SrGdCuTeS2 [Cmcm]
functional: r2SCAN+rVV10
volume of the unit cell (24 atoms): 618.2 Å³

ScPd2Cu [P4/mmm]
functional: DFT (LDA)
volume of the unit cell: 56.56 Å³
number of formula units Z: 1

SrBe2P2 [P-3m1]
functional: DFT-PBEsol
volume of the unit cell (Z = 1): 84.63 Å³

Ca8Zn3Ag [P422]
functional: r2SCAN+SOC
volume of the unit cell: 372.0 Å³
number of formula units Z: 1
volume per atom: 31.00 Å³